orthorhombic YCuSnTe2Se in Cmcm; r2SCAN+rVV10 shifted to the HSE06 gap; computed onset above band gap 0.44 eV; onset of direct absorption at 10 per μm 2.04 eV; direct absorption at 589 nm 19 per μm; efficiency of an ideal solar cell 0.5 μm thick by direct absorption 18.0 %
tetragonal RhCo2Pt in P4/mmm, neutral Pt-site vacancy, 32-atom cell; r2SCAN+rVV10; density of states within about 0.4 eV of the Fermi level 0.835 states/eV per atom; spin polarisation near the Fermi level -54.92 %; net spin moment of the cell 43.82 μB; largest spin moment on one atom 2.231 μB
Mn3RhSe6 in R3; r2SCAN meta-GGA (remark: metallic, and in good metals electrons carry most of the heat); bulk over shear modulus 2.67; longitudinal sound speed 4.37 km/s; transverse sound speed 2.18 km/s; mean sound speed 2.45 km/s; Debye temperature 266 K; minimum lattice thermal conductivity 0.65 W/(m K)
NiAs-type aluminum monophosphide in P6_3/mmc, (10-10) surface, 15.5 Å film; HSE06 hybrid DFT; density of states within about 0.2 eV of the Fermi level 0.110 states/eV per atom
orthorhombic BiScO4 in Cmmm, interstitial O; HSE06 hybrid DFT; transition level above valence band (+1/0) 0.87 eV; transition level below conduction band (+1/0) 0.88 eV
tetragonal K2MnV2O7 in P-42_1m; r2SCAN+U; bulk over shear modulus 2.35; longitudinal sound speed 4.67 km/s; transverse sound speed 2.43 km/s; mean sound speed 2.72 km/s; Debye temperature 315 K; minimum lattice thermal conductivity 0.80 W/(m K)
rhombohedral CoAuSe2 in R-3m; r2SCAN with spin–orbit coupling (remark: The undoped crystal's own electrons and holes change the coefficient by 10 μV/K or more up to 10²⁰ per cm³ at 300 K, up to 10²⁰ at 600 K and up to 10²¹ at 900 K, and the second set's often at heavier doping and lower temperature too. Those values, of which some even have their sign reversed, hang on the overlap, and on giving electrons and holes the same relaxation time. r2SCAN can close a real gap. HSE06 gives these bands a gap of 0.36 eV); undoped Seebeck coefficient (a, 300 K) -59 μV/K; undoped Seebeck coefficient (a, 600 K) -75 μV/K; undoped Seebeck coefficient (a, 900 K) -81 μV/K; undoped Seebeck coefficient (c, 300 K) -78 μV/K; undoped Seebeck coefficient (c, 600 K) -103 μV/K; undoped Seebeck coefficient (c, 900 K) -115 μV/K
C4H12Br4PtS2 in P21/c; r2SCAN+rVV10; field gradient Vzz (S) -17.1 ×10²¹ V/m²; field gradient's asymmetry (S) 0.36; quadrupole coupling size (S) 28.7 MHz; highest NQR line (S) 14.7 MHz
orthorhombic potassium triniobate in Cmcm; r2SCAN meta-GGA; electron Frohlich coupling 3.60; electron polaron binding 247 meV; mean longitudinal polar phonon 69 meV
trigonal HfHgSe2 in P3m1, on the lattice of HfHgS2; HSE06 hybrid DFT; computed smallest direct gap 0.643 eV
cubic dilithium oxide in Fm-3m; r2SCAN meta-GGA; formation energy -1.98 eV per atom; vs lab value: formation enthalpy = -142.3 kcal/mol (298 K)
monoclinic TlSrTiBr6 in Cc; r2SCAN+U+rVV10 shifted to the HSE06 gap; refractive index at long wavelengths 2.02; electronic permittivity 4.07; refractive index at 589 nm 2.10; birefringence at long wavelengths 0.053; birefringence at 589 nm 0.060; onset of direct absorption at 1 per μm 2.67 eV